Calculated properties

| Crystal | Symmetry | Theory | Remark | Bulk/shear modulus ratio | Longitudinal acoustic velocity [km/s] | Transverse wave speed cT [km/s] | Average sound speed v_avg [km/s] | Debye temperature (ΘD) [K] | Amorphous limit of the lattice thermal conductivity [W/(m·K)] |
|---|---|---|---|---|---|---|---|---|---|
| Sc5Ni4Zn | P4/mmm | r2SCAN | metallic, and in good metals electrons carry most of the heat | 2.41 | 5.55 | 2.87 | 3.21 | 378 | 0.98 |
| K2As2P | Fmmm | r2SCAN+rVV10 | - | 1.83 | 3.34 | 1.88 | 2.09 | 201 | 0.41 |